Task: estimate the PBE+D3 result for a sheet of In2SeS (+4.8% uniaxial strain along a shortest lattice vector).
Answer: theoretical smallest direct gap 1.316 eV